Simulation summary

## FeCo4Ni8 in C2/m
PBEsol results
volume of the unit cell: 271.7 Å³
number of formula units Z: 2
volume per atom: 10.45 Å³

## half-Heusler NbFeBi in F-43m
r2SCAN results
volume of the unit cell: 221.0 Å³
number of atoms in the cell: 12
volume per atom: 18.42 Å³

## Co4ZnGa3 in R-3m
r2SCAN results
volume of the unit cell (hexagonal axes): 274.8 Å³
number of atoms in the cell: 24

## ilmenite-type CaPbO3
PBE results
volume of the unit cell (hexagonal axes, 30 atoms): 449.1 Å³

## HfSe in P4/nmm
r²SCAN+D3(BJ) results
volume of the unit cell (4 atoms): 78.10 Å³
volume per atom: 19.53 Å³

## Pt3Ge2 in Cmcm
r2SCAN results
volume of the unit cell (Z = 4): 323.6 Å³
volume per atom: 16.18 Å³

## WAgPtNi in I-4m2
LDA results
volume of the unit cell (Z = 2): 110.9 Å³
volume per atom: 13.86 Å³

## Ba2HfZrO6 in P4/mmm
r2SCAN results
volume of the unit cell: 146.6 Å³
number of formula units Z: 1

## TiMo2SnSe8 in C2/m
GFN1-xTB (tight binding) results
remark: doubtful: it relaxed to a cell whose proportions differ from the given one's by over 8%
volume of the unit cell (24 atoms): 510.9 Å³

## Cs2RbCoCl6 in Fm-3m
r²SCAN+rVV10 results
volume of the unit cell (40 atoms): 1181 Å³
volume per atom: 29.53 Å³

## W4PI in P4mm
rev-vdW-DF2 results
volume of the unit cell: 109.2 Å³
number of atoms in the cell: 6

## AsNbO4 in Cmmm
MACE-MPA-0 (machine-learned potential) results
volume of the unit cell: 149.7 Å³
number of atoms in the cell: 12

## HfNi5 in F-43m
PBEsol results
volume of the unit cell (24 atoms): 285.8 Å³

## BaNdTi2O6 in P4/mmm
PBE results
volume of the unit cell: 125.4 Å³
number of atoms in the cell: 10

## In2PAs in P3m1
PBEsol results
volume of the unit cell: 106.4 Å³
number of formula units Z: 1

## NaRaP in Pnma
r2SCAN results
volume of the unit cell (Z = 4): 361.7 Å³